r2SCAN gives La1 Mg1 Pd1 [No. 189] a ρ(300 K) of 65.0 micro-ohm cm. PBEsol predicts that Ir5 Mn1 [No. 10] has a ρ(300 K) of 13.0 micro-ohm cm. PBEsol gives Ba3 La1 [No. 25] a ρ(300 K) of 137.0 micro-ohm cm. r2SCAN predicts that Ti2BN [Cmcm] has a ρ(300 K) of 28.0 micro-ohm cm. r2SCAN predicts that HoAuAl [Pnma] has a ρ(300 K) of 41.0 micro-ohm cm. PBEsol gives Ta3 V1 W2 [No. 123] a ρ(300 K) of 11.3 micro-ohm cm. r2SCAN predicts that Au2 Mg2 Y1 [No. 139] has a ρ(300 K) of 13.8 micro-ohm cm. PBEsol predicts that Nb6 Pd1 Ta1 [No. 200] (remark: doubtful) has a ρ(300 K) of 146.0 micro-ohm cm. r2SCAN gives HfTiAu2 [P4mm] a ρ(300 K) of 17.7 micro-ohm cm. PBEsol predicts that Co2 Ni1 [No. 63] has a ρ(300 K) of 2.5 micro-ohm cm. r2SCAN gives N3 Y1 Zr2 [No. 139] a ρ(300 K) of 23.0 micro-ohm cm. PBEsol + SOC gives Hf2 S1 [No. 164] a ρ(300 K) of 25.0 micro-ohm cm.